DFT results

barium magnesium carbonate (BaMg(CO₃)₂) [R3̄], window: 80 400 / DFT-PBEsol / phonon frequency ω of the strongest Raman-active mode with 80 < ω < 400 cm⁻¹ 118 1/cm / differential Raman cross-section per unit volume of the most intense peak between 80 and 400 cm⁻¹ 123.9 10⁻⁹ per cm and steradian / combined scattering efficiency of all Raman peaks from 80 to 400 cm⁻¹ (longitudinal optical phonons omitted) 154.5 10⁻⁹ per cm and steradian / integrated intensity of the strongest Raman peak between 80 and 400 cm⁻¹ relative to the total above 50 cm⁻¹ (LO modes excluded) 61 % / maximum zone-center phonon frequency without the nonanalytic correction 1438 1/cm
Ba₂AgO₂I₂ [I4/mmm] / DFT-r2SCAN / 300 K resistivity of 8-nm-wide square nanowires calculated with the r²SCAN functional 111.1 μΩ·cm
Ti₈Nb₂Al₂Sn₃ [P6̄m2] / DFT-r2SCAN / theoretical electronic band gap 0.00 eV
Zn₃S₂Se [I4̄m2] / DFT-PBEsol / frequency of the lowest Γ-point optical mode (negative values denote imaginary frequencies) 66.63 1/cm / average lattice thermal conductivity at 300 K 17.33 W/mK / κL perpendicular to c at 300 K 18.96 W/mK / mean phonon thermal conductivity κph at 300 K, excluding phonon-isotope scattering 18.26 W/mK
λ-Ta2O5 [Pbam] / r2SCAN+rVV10 / static dielectric constant κ 51.1 [measured: Ta2O5 (phase not stated): static permittivity 25 (bulk material)]
lithium hydroxide (LiOH) [P4/nmm], isolated sheet, number of layers: 2 / PBE+D3(BJ) / energy of cleavage 0.46 J/m2
ScInN₂ [R3̄m], neutral missing indium atom, 28-atom simulation cell / revPBE (remark: doubtful: the moment doesn't fit the electron count, so bands are partly filled on this k-mesh) / total magnetization of the cell 0.535 Bohr magnetons / maximum atom-resolved spin moment 0.065 Bohr magnetons
Nb₄N₃ [P3̄m1] / DFT-PBEsol / average volume per atom 11.8 Å³/atom
Ag₂TiSe₃ [Cmc2₁] / DFT-HSE06 / theoretical electronic band gap 1.08 eV
LiVF₃ [R3̄] / r2SCAN+U / density 3.54 g/cc / energy relative to competing phases 35 meV atom⁻¹
Na₃LuF₆ [P2₁/c] / DFT-r2SCAN / theoretical direct band gap 7.15 eV
Mo₂STe₃ [P3m1] / PBEsol0 / theoretical largest gap near EF 1.382 eV / theoretical energy gap between occupied and unoccupied states 1.382 eV